DFT results

crystal & space group & system & functional & Sommerfeld coefficient γ with spin-orbit coupling [mJ/(mol K²)] & experimental value \\
\hline
β-Sn & I41/amd & mu star: 0.09 & PBEsol with spin-orbit coupling, with the coupling to phonons & 1.93 & Sommerfeld coefficient = 1.82 mJ/(mol K²) (white, low-temperature calorimetry) \\